S2 Te1 Zn3 (I-4m2, no. 119) was studied in Stillinger-Weber (force field), where its wavenumber of the lowest-lying optical phonon at the Brillouin zone centre (negative if imaginary) equals 90.05 cm-1.
Cd3Be5S4Se4 (P3m1) was studied in PBEsol, where its volume equals 19.2 A^3/atom.
Within r²SCAN, As4 B1 In5 P2 (P4mm, no. 99) is found to have a volume of 21.5 A^3/atom.
Within HSE06, Ag2 Au1 Rb1 Se2 (C2/m, no. 12) is found to have a Hill shear modulus of 5.58 GPa, a modulus of elasticity (Hill average) of 14.16 GPa, a RbAg$_{3}$Se$_{2}$–RbAu$_{3}$Se$_{2}$ mixing energy (P-3m1 endmembers as reference) of -13.78 meV per atom, a VRH Poisson's ratio of 0.268, a longitudinal wave speed c$_{L}$ in a polycrystal of 1.789 km/s and a transverse sound velocity v$_{t}$ of the polycrystalline aggregate of 1.008 km/s.
Within r²SCAN, O18 Ta3 Y7 (P-1, no. 2) is found to have a ratio of bulk to shear moduli (K/G) of 1.95, a compressional wave velocity of 6.53 km/s, a transverse sound velocity of 3.60 km/s, an average sound speed v$_{avg}$ of 4.02 km/s, a Debye temperature T$_{D}$ of 512 K and a minimum lattice thermal conductivity of 1.4 W m-1 K-1.
NiAl(110) on LaAlO3(10−10) (rhombohedral perovskite structure) was studied in r²SCAN+rVV10 with HSE06 band edges, where its n-type barrier height equals 1.48 eV.
Cd1 O12 Tl4 U3 (Im-3m, no. 229) was studied in r²SCAN shifted to the HSE06 gap+SOC, where its direct absorption onset at α = 10 μm⁻¹ equals 3.63 eV, its direct absorption coefficient at 589 nm equals 0.00 per μm and its photovoltaic efficiency limit of a 0.5 μm film from direct optical transitions equals 3.3 %.
Within r²SCAN+rVV10, Al1 Na4 Sc3 Te8 (R-3m, no. 166) is found to have an absolute value of eQV_zz/h at the aluminum nucleus of 1.31 MHz and a max. NQR freq. (Al) of 0.392 MHz.